Computed values

Formula; Symmetry; Functional; Remark; Result
Cu1 Ni1 Zn2; P4/mmm; GGA-PBE; -; "volume of the conventional unit cell (Z = 1) 50.07 Å³; volume per atom 12.52 Å³"
ordered PbS0.2Te0.8; R-3m; HSE; -; unit cell volume (hexagonal axes, 30 atoms) 984.8 Å³
Hf1 N2 O1 Zr1; I4mm; SCAN+rVV10; -; unit cell volume (Z = 2) 172.8 Å³
ordered AuHg0.75Zn0.25; P4/mmm; r²SCAN; -; cell volume V (8 atoms) 149.0 Å³
Al3 As3 In1 Sb1; Pmm2; r²SCAN; -; "unit cell volume 206.2 Å³; number of formula units Z 1"
B6 Ba1; Pm-3m; PET-OMAD-S+D3(BJ) (machine-learned potential); -; cell volume V (7 atoms) 74.98 Å³
B2 Ni4 Sc1; C2/c; r²SCAN; -; conventional cell volume (Z = 4) 302.4 Å³
Ca1 Sb1; P6_3/mmc; SG4; doubtful: the k-mesh, or the interpolation on it, may be too coarse; unit-cell volume (4 atoms) 126.2 Å³
PbHg2ZnTe4; R3m; HSE; -; "unit cell volume (hexagonal axes) 873.4 Å³; number of formula units Z 3"
Bi1 Li5 O1; P2_1/c; r²SCAN; -; cell volume (28 atoms) 486.1 Å³
Ca4 Fe1 Se5; R-3m; r²SCAN; -; "cell volume (hexagonal axes, 30 atoms) 732.9 Å³; volume per atom 24.43 Å³"
ordered Ge0.75Si0.25O2; Immm; r²SCAN; -; "unit-cell volume 215.0 Å³; number of atoms in the cell 24"
cubic GeTe; -; rSCAN; -; "unit cell volume 212.5 Å³; number of formula units Z 4"
Ag1 Cl3 In1 Li1; Imm2; r²SCAN; -; "volume of the unit cell (Z = 2) 289.2 Å³; volume per atom 24.10 Å³"
hP12-WB2; -; r²SCAN; -; "volume of the conventional unit cell 109.6 Å³; number of formula units Z 4; volume per atom 9.130 Å³"
1T-SnSe2; P-3m1; rev-vdW-DF2; -; volume of the conventional unit cell (3 atoms) 78.85 Å³
La1 O3 Sc1; P-6m2; MACE-MPA-0+D3(BJ) (machine-learned potential); -; "cell volume V (Z = 1) 92.90 Å³; volume per atom 18.58 Å³"
Ba2 Cu1 O4; I4/mmm; r²SCAN; -; "volume of the unit cell 207.5 Å³; number of atoms in the cell 14; volume per atom 14.82 Å³"
Au2 Ge3; P6_3/mmc; HSEsol; -; "cell volume V 194.3 Å³; number of atoms in the cell 10"
Pr4O4Se3; Amm2; HSE; -; "unit cell volume 451.9 Å³; number of formula units Z 2; volume per atom 20.54 Å³"
Ag1 Na1 Ni1 O2; Cmc2_1; PBE+U; -; "unit cell volume 248.6 Å³; number of atoms in the cell 20"
Cr1 Sb1 Te1 Zn1; R3m; r²SCAN; -; "cell volume (hexagonal axes) 303.2 Å³; number of formula units Z 3"
I7 Sc1 Te1; P-1; r²SCAN+rVV10; -; "cell volume 1435 Å³; number of formula units Z 4"
Cu5 O13 Rb1 V3; P-1; r²SCAN+U; -; "volume of the unit cell 536.8 Å³; number of formula units Z 2; volume per atom 12.20 Å³"